Computed values

- AlScY2O6 [R3]: MACE-MPA-0 (machine-learned potential) cell volume (hexagonal axes, 30 atoms) 358.2 Å³
- Pt10Lu2AsP [I4/mmm]: PET-MAD-S 1.6 (machine-learned potential) cell volume 460.1 Å³, number of formula units Z 2